Fe2PCl (P4mm) by r2SCAN+rVV10 (remark: doubtful) => unit-cell volume 64.40 Å³, number of formula units Z 1
hafnium titanate (HfTiO4) (Pmc2_1) by SevenNet-0 (machine-learned potential) (remark: doubtful) => conventional cell volume 228.6 Å³, number of atoms in the cell 12, volume per atom 19.05 Å³
Ca2NiH4 (Cmmm) by DFT-r2SCAN => unit cell volume 344.8 Å³, number of atoms in the cell 28
Pb4SSe3 (P-6m2) by DFT (LDA) => cell volume 270.9 Å³, number of formula units Z 1
Li3Y2MnAs4 (P-3m1) by DFT-PBE => conventional cell volume (Z = 2) 410.0 Å³, volume per atom 20.50 Å³
Ca4Rh4SnSi2GeN4 (Pm) by r2SCAN+D3(BJ) => unit-cell volume (16 atoms) 262.2 Å³
RbAuSeSO8 (P1) by DFT-HSE06 => volume of the conventional unit cell 196.4 Å³, number of formula units Z 1
ZrTiAl6 (P-6m2) by DFT-PBEsol => unit cell volume (8 atoms) 130.5 Å³, volume per atom 16.31 Å³